Simulation summary

r2SCAN+rVV10 with HSE06 band edges predicts that a Se vacancy defect in PdSe2 (#14) has a 0–0 transition energy for hole capture starting from charge state -1 of 0.74 eV, a relaxation energy E_rel (hole capture, initial charge -1) of 0.05 eV, a luminescence peak if a centre of charge -1 captures a hole radiatively of 0.69 eV and an emission linewidth at room temperature for hole capture by the -1 charge state of 0.12 eV. r2SCAN with HSE06 band edges gives N vacancy in ZnWN2 (P63/mmc) a 0–0 transition energy for electron capture starting from charge state 0 of 0.49 eV, a reorganisation energy λ for electron capture by a centre of charge 0 of 0.25 eV, an avg. phonon energy (e⁻ capture at q = 0) of 43 meV, a lower-bound Huang-Rhys factor for capture of an electron by the defect with charge 0 of 5.9 and a classical barrier for electron capture by multiphonon emission at a center of charge 0 of 0.06 eV.